First-principles data

## Ga2GeTe [R-3m]
PET-OMat-S (machine-learned potential) results
conventional cell volume (hexagonal axes, 12 atoms): 270.6 Å³

## Li [R-3m]
DFT (PBEsol) results
conventional cell volume (hexagonal axes): 60.31 Å³
number of atoms in the cell: 3
volume per atom: 20.10 Å³

## double perovskite Cl6Cs2InSb
r²SCAN+rVV10 results
conventional cell volume: 1354 Å³
number of formula units Z: 4

## Cu2OTi2Y2 [I4/mmm]
r2SCAN meta-GGA results
conventional cell volume: 239.5 Å³
number of formula units Z: 2
volume per atom: 17.11 Å³

## CuLaPb [P6_3mc]
PET-OMAD-S (machine-learned potential) results
conventional cell volume (6 atoms): 146.2 Å³
volume per atom: 24.37 Å³

## As2Pt [Pnnm]
PET-OMat-S (machine-learned potential) results
conventional cell volume: 115.7 Å³
number of formula units Z: 2

## KN3 [R-3m]
MS1 results
conventional cell volume (hexagonal axes, 12 atoms): 251.2 Å³
volume per atom: 20.93 Å³

## Ag2AsKO4 [I-42m]
r²SCAN+rVV10 results
conventional cell volume (Z = 2): 239.2 Å³

## AlAsGa3Sb3 [Cm]
PET-OMAD-S+D3(BJ) (machine-learned potential) results
conventional cell volume: 418.9 Å³
number of atoms in the cell: 16
volume per atom: 26.18 Å³

## Ca2Au2SbP [P3m1]
r2SCAN meta-GGA results
conventional cell volume: 139.6 Å³
number of atoms in the cell: 6

## As3Cu2Gd2O [P4/nmm]
r²SCAN+rVV10 results
conventional cell volume (16 atoms): 280.8 Å³

## C15 Al2Sc
DFT (PBEsol) results
conventional cell volume (Z = 8): 426.9 Å³

## Sc2Se3 [Fddd]
DFT (PBEsol) results
conventional cell volume (Z = 16): 1854 Å³

## As2CdSn [P-4m2]
DFT (PBEsol) results
conventional cell volume (4 atoms): 112.1 Å³

## O7P2Tc [C2/c]
r2SCAN meta-GGA results
conventional cell volume (40 atoms): 465.6 Å³

## CuSSe [Pmn2_1]
PET-OMAD-S (machine-learned potential) results
conventional cell volume (Z = 2): 103.6 Å³
volume per atom: 17.27 Å³